Computed values

* Ag2Au7Ge2 [Immm]: r2SCAN field gradient Vzz (Ag) -2.45 ×10²¹ V/m², field gradient's asymmetry (Ag) 0.48, field gradient Vzz (Ge) 2.58 ×10²¹ V/m², quadrupole coupling size (Ge) 12.2 MHz, highest NQR line (Ge) 2.02 MHz
* Mg₂SiSe₄ [No. 121]: r2SCAN+rVV10 field gradient Vzz (Se) 25.7 ×10²¹ V/m², field gradient's asymmetry (Se) 0.33
* Cs2CdBiH [P21/m]: r2SCAN+rVV10 field gradient Vzz (H) 0.46 ×10²¹ V/m², field gradient's asymmetry (H) 0.06, quadrupole coupling size (H) 0.032 MHz, highest NQR line (H) 0.024 MHz
* Y5Ga2 [C2/c]: r2SCAN field gradient Vzz (Ga) 4.20 ×10²¹ V/m², field gradient's asymmetry (Ga) 0.88, quadrupole coupling size (Ga) 17.4 MHz, highest NQR line (Ga) 9.73 MHz
* SrRhPtGe2 [P4/nmm]: r2SCAN field gradient Vzz (Sr) 1.17 ×10²¹ V/m², field gradient's asymmetry (Sr) 0.00, quadrupole coupling size (Sr) 8.63 MHz, highest NQR line (Sr) 1.44 MHz, field gradient's asymmetry (Rh) 0.00
* Na₂NbPN₄ [No. 82]: r2SCAN field gradient Vzz (N) 2.86 ×10²¹ V/m², field gradient's asymmetry (N) 0.27, quadrupole coupling size (N) 1.41 MHz, highest NQR line (N) 1.15 MHz
* cesium rubidium iridium fluoride CsRb₂IrF₆ [No. 59]: r2SCAN field gradient Vzz (Cs) -12.5 ×10²¹ V/m², field gradient's asymmetry (Cs) 0.63, quadrupole coupling size (Cs) 1.04 MHz, highest NQR line (Cs) 0.213 MHz, field gradient Vzz (Rb) 4.26 ×10²¹ V/m², field gradient's asymmetry (Rb) 0.39
* PaMn₂Si₂C [No. 123]: r2SCAN field gradient Vzz (C) 0.06 ×10²¹ V/m², field gradient's asymmetry (C) 0.71